According to r2SCAN+rVV10, without spin-orbit coupling, over all directions, wurtz-stannite CdLi2GeO4 has an average electron effective mass of 0.37 m₀.
At the DFT (r2SCAN) level, Al4Co5Ti (P4/mmm) shows a bulk modulus of 178 GPa.